Calculated properties

BeAu2O3(OH)F (Cmcm) by r2SCAN+rVV10 -> cell volume V (72 atoms) 879.8 Å³
Cs2PbCl3I (I4mm) by r2SCAN -> cell volume V (14 atoms) 593.7 Å³, volume per atom 42.41 Å³
Ca2TeF2 (P-3m1) by HSE06 -> volume of the unit cell 105.4 Å³, number of formula units Z 1
CrMoAs2 (Pmc2_1) by r2SCAN -> unit cell volume 120.7 Å³, number of atoms in the cell 8
ScAl2Si (Cmcm) by r2SCAN -> conventional cell volume 270.7 Å³, number of formula units Z 4
wurtzite-derived Mg2SbN3 (Cmc21) by HSEsol -> unit cell volume 317.0 Å³, number of formula units Z 4
Ta3WS8 (Imm2) by LDA -> conventional cell volume 414.8 Å³, number of atoms in the cell 24
PtSnSe (P2_13) by vdW-DF3-opt2 -> cell volume V (Z = 4) 253.3 Å³